Cs2SbAs (P212121), temperature: 300 | Boltzmann equation in r2SCAN+rVV10 | direction-averaged lattice thermal conductivity κL at room temperature from dispersion-corrected r2SCAN: 0.28 W m-1 K-1 | 300 K lattice thermal conductivity (LTC) in the lowest-κ direction from r2SCAN Boltzmann transport calculations: 0.21 W m-1 K-1 | κL,max/κL,min at room temperature (r2SCAN, BTE): 1.83 | mean ratio of phonon line width to phonon frequency at room temperature (DFT-BTE, r2SCAN): 5.10 % | relative coherence contribution to the lattice thermal conductivity at room temperature (BTE, r2SCAN): 38.00 %